DFT results

cubic antiperovskite Sr3SnO / r²SCAN+rVV10 / computed band gap in the presence of spin-orbit coupling 0.00 eV
HgP2 (Cm) / PBEsol (remark: doubtful: it relaxed to a cell whose proportions differ from the given one's by over 8%) / lowest zone-centre optic mode frequency (negative when imaginary) 22.26 cm^-1